Simulation summary

ScOBr/PdSe₂ heterobilayer by HSE06 with r2SCAN's spin-orbit shift → calculated lower sheet's gap 2.25 eV, calculated upper sheet's gap 4.83 eV
MoSTe on WSTe by HSE06 with r2SCAN's spin-orbit shift → calculated lower sheet's gap 1.649 eV, calculated upper sheet's gap 1.490 eV